Calculated properties

Q: What does r²SCAN give for scheelite-type NaTcO4 in I41/a?
A: The mean Bader charge (Na) is 0.92 e, the mean Bader charge (Tc) is 2.63 e and the mean Bader charge (O) is -0.89 e.

Task: estimate the r²SCAN+rVV10 result for C3H14N2O11S2U in P-1.
Answer: mean Bader charge (N) -1.14 e, mean Bader charge (H) 0.34 e, mean Bader charge (U) 3.13 e, mean Bader charge (C) 0.19 e, mean Bader charge (O) -1.30 e and mean Bader charge (S) 4.08 e

Q: What does r²SCAN+U give for Fr$_{2}$VOF$_{4}$·H$_{2}$O in C2/c, monoclinic?
A: The mean Bader charge (Fr) is 0.94 e, the mean Bader charge (V) is 2.24 e, the mean Bader charge (O) is -1.12 e, the mean Bader charge (H) is 0.64 e and the mean Bader charge (F) is -0.79 e.

Task: estimate the r²SCAN result for TiPd$_{8}$ in I4/mmm, tetragonal.
Answer: mean Bader charge (Ti) 1.63 e and mean Bader charge (Pd) -0.20 e

Q: What does r²SCAN+rVV10 give for SrSn$_{3}$Br$_{8}$ in R$\bar{3}$m, rhombohedral?
A: The mean Bader charge (Sr) is 1.58 e, the mean Bader charge (Sn) is 1.19 e and the mean Bader charge (Br) is -0.64 e.

Task: estimate the r²SCAN result for Ni$_{2}$Pt in Pnma, orthorhombic.
Answer: mean Bader charge (Ni) 0.25 e and mean Bader charge (Pt) -0.50 e

Task: estimate the r²SCAN+rVV10 result for Rb$_{2}$K$_{2}$OI$_{2}$ in I4/mmm, tetragonal.
Answer: mean Bader charge (Rb) 0.79 e, mean Bader charge (K) 0.79 e, mean Bader charge (O) -1.51 e and mean Bader charge (I) -0.82 e

Task: estimate the r²SCAN result for Mo$_{15}$Se$_{19}$ in R$\bar{3}$c, rhombohedral.
Answer: mean Bader charge (Mo) 0.84 e and mean Bader charge (Se) -0.66 e

Task: estimate the r²SCAN result for Mo$_{3}$Mn$_{3}$B$_{4}$ in Amm2, orthorhombic.
Answer: mean Bader charge (Mo) 0.71 e, mean Bader charge (Mn) 0.50 e and mean Bader charge (B) -0.91 e

Q: What does r²SCAN give for MgTi$_{2}$NiPt$_{2}$Zn$_{2}$ in P$\bar{4}$m2, tetragonal?
A: The mean Bader charge (Mg) is 1.56 e, the mean Bader charge (Ti) is 1.41 e, the mean Bader charge (Ni) is -0.31 e, the mean Bader charge (Pt) is -2.06 e and the mean Bader charge (Zn) is 0.04 e.

Task: estimate the r²SCAN result for Y$_{2}$RhZn in Amm2, orthorhombic.
Answer: mean Bader charge (Y) 1.55 e, mean Bader charge (Rh) -1.97 e and mean Bader charge (Zn) -1.12 e

Q: What does r²SCAN give for Hf$_{8}$C$_{4}$N in R$\bar{3}$m, rhombohedral?
A: The mean Bader charge (Hf) is 1.40 e, the mean Bader charge (C) is -2.30 e and the mean Bader charge (N) is -2.00 e.